Calculated properties

compound; space group; functional; remark; energy of mixing from VAu2 and VCu2 in the Cmcm structure [meV/atom]
V₂CuAu₃; No. 6; r²SCAN; doubtful: it includes the strain energy of another functional's geometry; 5.220